DFT results

HgGeSb2 [R-3m] by PET-OMat-S (machine-learned potential) → ΔE_f 0.13 eV/atom
Ba2RhBiN [P4/mmm] by r2SCAN+rVV10 → ΔE_f -0.76 eV/atom